Calculated properties

Bi3Ba2 (No. 71)
functional: PBEsol + SOC
temperature coefficient of resistivity at 300 K: 0.34 % per K
specific electrical resistance at 77 K: 19 μΩ cm
ρ_wire (8 nm, 300 K, best of three axes): 42 μΩ cm
300 K current-weighted mean free path of conduction electrons: 3.8 nm
Drude relaxation time at 300 K: 5.6 fs
κ_e (Wiedemann–Franz, 300 K): 8.9 W/m-K

Hf2TiIn (P4/mmm)
functional: r2SCAN meta-GGA
optical reflectivity R at 450 nm: 49 %
optical reflectivity R at 550 nm: 47 %
optical reflectivity R at 633 nm: 51 %
optical reflectivity R at 650 nm: 51 %

CoFe2 (No. 164)
functional: r2SCAN meta-GGA
single-crystal elastic constant C11: 369 GPa
single-crystal elastic constant C12: 121 GPa
single-crystal elastic constant C13: 104 GPa
single-crystal elastic constant C33: 389 GPa
single-crystal elastic constant C44: 100 GPa
single-crystal elastic constant C14: -28.7 GPa

PtFe3MnB4 (No. 105)
functional: r2SCAN meta-GGA
maximum local magnetic moment: 2.41 Bohr magnetons
FM stabilisation energy against the most favourable competing order: -21 meV per magnetic atom

ScTbRb2Te4 (No. 10), N_Te center, Wyckoff position 2m (0.24, 0, 0.7)
functional: DD-RSH-CAM
remark: further charges may be stable; 4f levels left out
E(+/-) - E_VBM: 0.08 eV
E_CBM - E(+/-): 2.03 eV

Lu2Te5O13 (No. 2)
functional: r2SCAN+rVV10
in-plane conduction-band effective mass: 1.4 m₀
density of states effective mass for electrons: 1.2 m₀
300 K effective density of conduction-band states N_C: 3.5e+19 cm⁻³
energy of the next conduction band above the lowest one: 0.20 eV
hole effective mass m_p*: 2.3 m₀
hole effective mass parallel to the layers: 2.8 m₀

W2Ru3Co3 (P-6m2), V substituting for W (site 2 of 2), 1 in 6
functional: HSE06 hybrid DFT
density of states within about 0.4 eV of the Fermi energy: 0.473 states/eV per atom

AlB2-type YB2, (10-11)-oriented surface
functional: r2SCAN+rVV10
surface energy: 2.03 J/m2

Ga2ZnRh4Y (No. 123)
functional: r2SCAN meta-GGA
shear modulus: 72.1 GPa
Young's modulus of elasticity: 190 GPa
negative ratio of transverse to axial strain: 0.32
density: 9.85 g cm⁻³
inverse volume compressibility: 174 GPa
universal anisotropy index A^U: 0.04

Rh2MgSb (No. 225)
functional: r2SCAN meta-GGA
Rh 4d PDOS at E_F (states/eV/Rh atom): 0.70
Sb 5s PDOS at E_F (states/eV/Sb atom): 0.12
Sb 5p PDOS at E_F (states/eV/Sb atom): 0.38

In2Au2CuMgY3 (No. 38)
functional: r2SCAN meta-GGA
width of the energy range where the principal components of Re ε differ in sign: 0.00 eV
interband ε_2 averaged over 800–2500 nm: 32

Tl3Dy5 (No. 140)
functional: r2SCAN meta-GGA
interband ε_2 averaged over 800–2500 nm: 37

Cr2KCl6 (No. 162)
functional: r2SCAN+U+rVV10
electron effective mass: 11.00 m₀

WVSe2S2 (No. 187)
functional: r2SCAN+U+rVV10 and HSE06
static dielectric constant κ: 13.2

In4Au6Pd3Cu3 (No. 69)
functional: vdW-DF3-opt1
remark: doubtful
density of states within about 0.4 eV of the Fermi energy: 0.355 states/eV per atom

trigonal Se (P3121)
functional: HSE06 + SOC
undoped a-axis Seebeck coefficient at 900 K: -71 μV/K
Seebeck coefficient along c at zero doping and T = 900 K: -67 μV/K

GaMo2TiC2 (No. 194)
functional: r2SCAN meta-GGA
electron occupation of the 4p subshell per gallium atom: 2.1
normalized first moment of the occupied Ga 4p projected density of states about E_F: -3.84 eV
electron occupation of the 2p subshell per carbon atom: 3.2
normalized first moment of the occupied C 2p projected density of states about E_F: -4.59 eV

Li2PuI6 (P-31m)
functional: r2SCAN+rVV10
splitting between the top valence band and the next same-spin band: 0.05 eV

GaAg4Mg (No. 123)
functional: r2SCAN meta-GGA
real permittivity ε′ at 633 nm: -14
imaginary part of the relative permittivity at 633 nm: 15

ZnCa2TeO6 (No. 148)
functional: r2SCAN meta-GGA
ΔE_hull: 62 meV/atom
crystal binding energy relative to isolated atoms: 4.71 eV atom⁻¹
density: 5.17 g cm⁻³
formation enthalpy with spin-orbit coupling: -2.207 eV atom⁻¹

CdAlNO (Pmc21), on the lattice of ZnAlNO
functional: r2SCAN meta-GGA
calculated bandgap: 1.69 eV

Ag5MgSc4 (No. 123)
functional: r2SCAN meta-GGA
electric field gradient V_zz at Mg: -0.40 ×10²¹ V/m²
(V_xx − V_yy)/V_zz at the Mg site: 0.00
magnitude of the Mg quadrupole coupling constant: 1.91 MHz
highest zero-field quadrupole resonance frequency of the Mg nuclei: 0.574 MHz

Cu6SnGe (Pmm2)
functional: r2SCAN meta-GGA
interband ε_2 averaged over 800–2500 nm: 24

SnHf4SiC2 (No. 187)
functional: r2SCAN meta-GGA
unscreened Drude plasma frequency ħω_p: 4.33 eV
minimum unscreened plasma energy over polarizations: 2.54 eV
lowest-energy plasmon: 19.20 eV
solar absorptance of an opaque sample: 45 %
daylight transmittance of a 10 nm film: 28 %
width of the energy range where the principal components of Re ε differ in sign: 0.00 eV